Compound & Space group & Method & Result \\
\hline
Zr$_{2}$NbCu & P4/mmm & r2SCAN & cell volume (4 atoms) 75.04 Å³ \\
MgZnY4Sc2N2 & I4/mmm & HSE12s & unit cell volume (20 atoms) 417.0 Å³ \\